- Ti$_2$TaGaH (P4/mmm, #123): r²SCAN unit-cell volume (Z = 1) 67.35 Å³, volume per atom 13.47 Å³
- CsNiF4 (I41/a): r2SCAN+U unit-cell volume 490.8 Å³, number of atoms in the cell 24
- MoRu$_2$Si (P4/mmm, #123): PET-OMat-S (machine-learned potential) unit-cell volume (4 atoms) 54.65 Å³
- CuInI$_4$ (P2/m, #10): PBE+D3(BJ) unit-cell volume 194.2 Å³, number of atoms in the cell 6
- Y$_2$Mo$_3$Si$_4$ (Pnma, #62): r²SCAN unit-cell volume 605.2 Å³, number of formula units Z 4
- BaMnAs$_2$O$_8$ (C2/m, #12): r²SCAN unit-cell volume (Z = 2) 335.3 Å³
- La2AgAl2 (C2/m): r²SCAN unit-cell volume 504.2 Å³, number of formula units Z 4
- Ti$_3$SnO (Cmcm, #63): DFT-LDA unit-cell volume 282.4 Å³, number of atoms in the cell 20
- La$_5$YIn$_2$N$_2$ (I4/mmm, #139): GGA-PBEsol unit-cell volume 505.6 Å³, number of formula units Z 2
- Mg5HgSe4Te2 (P3m1): r2SCAN+rVV10 unit-cell volume 345.5 Å³, number of atoms in the cell 12
- NbWTa$_2$Te$_8$ (Pmm2, #25): rev-vdW-DF2 unit-cell volume 316.8 Å³, number of atoms in the cell 12, volume per atom 26.40 Å³
- LaZr6S8 (R-3): GGA-PBE unit-cell volume (hexagonal axes, 45 atoms) 1019 Å³
- U$_2$Os$_3$Si$_5$ (C2/c, #15): r²SCAN unit-cell volume 664.8 Å³, number of atoms in the cell 40, volume per atom 16.62 Å³
- rock-salt ScN (Fm-3m): AM05 unit-cell volume 89.44 Å³, number of formula units Z 4, volume per atom 11.18 Å³
- V$_7$Mn$_6$Fe$_2$ (I4/mmm, #139): r²SCAN unit-cell volume 389.4 Å³, number of formula units Z 2
- NiCo$_2$Mn$_3$O$_8$ (C2/m, #12): r²SCAN unit-cell volume 286.7 Å³, number of formula units Z 2
- BaCuGe$_2$ (Cmcm, #63): r²SCAN unit-cell volume 363.4 Å³, number of atoms in the cell 16, volume per atom 22.71 Å³
- VBr$_3$ (vanadium tribromide) (C2/c, #15): HSE unit-cell volume (Z = 4) 577.4 Å³
- 2H-vanadium(IV) selenide: r2SCAN+rVV10 unit-cell volume 123.6 Å³, number of formula units Z 2
- Ga$_4$SnS$_7$ (Pc, #7): PBE0 unit-cell volume (24 atoms) 570.0 Å³, volume per atom 23.75 Å³
- Cs2PuO2(OH)2 (P-1): r²SCAN unit-cell volume (9 atoms) 159.9 Å³
- WTi$_3$Se$_8$ (P$\bar{6}$m2, #187): rev-vdW-DF2 unit-cell volume 258.2 Å³, number of atoms in the cell 12
- beta-cuprous mercuric iodide (I$\bar{4}$2m, #121): GFN1-xTB (tight binding) unit-cell volume 468.7 Å³, number of atoms in the cell 14
- Ti$_8$Si$_5$Ge$_3$ (Cm, #8): GGA-PBE unit-cell volume 496.0 Å³, number of formula units Z 2
- ZrAuCuNi$_3$ (R3m, #160): SevenNet-0 (machine-learned potential) unit-cell volume (hexagonal axes) 244.4 Å³, number of atoms in the cell 18, volume per atom 13.58 Å³
- Zr$_6$N (P$\bar{3}$1m, #162): HSE unit-cell volume (7 atoms) 144.3 Å³
- Ru$_2$RhPt (P3m1, #156): GGA-PBE unit-cell volume 115.2 Å³, number of atoms in the cell 8
- Al2Ga3As5 (R3m): GGA-PBE unit-cell volume (hexagonal axes, 30 atoms) 709.8 Å³, volume per atom 23.66 Å³
- FeBrCl2 (Pnnm): r2SCAN+U+rVV10 unit-cell volume (16 atoms) 366.2 Å³
- Sc$_2$AsN (P4/mmm, #123): PET-OMAD-S (machine-learned potential) unit-cell volume 63.25 Å³, number of atoms in the cell 4
- Hf$_3$CoB$_3$ (Cmcm, #63): r²SCAN unit-cell volume 344.4 Å³, number of formula units Z 4
- RuMn$_2$Al$_3$ (P4/mmm, #123): r²SCAN (remark: doubtful) unit-cell volume (6 atoms) 81.76 Å³